triclinic Nb2 Se6 V1 [P-1]; r²SCAN+rVV10; maximum spin moment within an atomic sphere: 1.85 Bohr magnetons
Ge (100) (Fd-3m) with a PdSe$_2$ (001) (Pbca) overlayer; r²SCAN+rVV10; work of interfacial separation: 0.712 J/m^2; d$_{min}$ (film–substrate): 2.59 Å
monoclinic Ag5 Ca4 Pd2 [P2/m]; DFT (r2SCAN); CIELAB lightness L*: 83; CIELAB a* (+ red, − green): -2; CIE 1976 b* coordinate: 10; metric chroma C*$_{ab}$: 10
Sr2Pt3Zn4Sn [P-4m2]; DFT (r2SCAN); Re ε$_r$ at 633 nm wavelength: -6.5; imaginary part of the dielectric function at 633 nm: 20
monoclinic Cr5 Cs1 S8 [C2/m]; DFT (r2SCAN); calculated a$_V$ (lowest direct gap): 2.34 eV; d ln M/d ln V: 0.37; bulk modulus −V(∂P/∂V): 62.4 GPa
La3ZnAl3Ge2 [P-62m]; DFT (r2SCAN); EFG tensor eigenvalue V$_{zz}$ for La: 7.72 ×10²¹ V/m²; asymmetry parameter η of the La EFG tensor: 0.06; absolute value of the nuclear quadrupole coupling constant of lanthanum: 38.4 MHz; highest nuclear quadrupole resonance frequency of lanthanum: 8.23 MHz; EFG tensor eigenvalue V$_{zz}$ for Zn: -1.67 ×10²¹ V/m²; asymmetry parameter η of the Zn EFG tensor: 0.00
hexagonal Mo3 N5 Ta2 [P-6m2]; DFT (PBEsol); softest optical mode frequency at q = 0 (negative if unstable): 71.81 cm^-1; ab-plane electron-phonon resistivity at 300 K: 36.86 uOhm cm; phonon-limited resistivity along the c axis at 300 K: 38.69 uOhm cm; λ$_{ep}$: 0.929; electron mean free path λ (300 K): 3.126 nm
Ga2GePo [I-42d]; r²SCAN+rVV10; mean Bader charge on gallium atoms: 0.40 e; mean Bader charge on germanium atoms: -0.38 e; mean Bader charge on polonium atoms: -0.42 e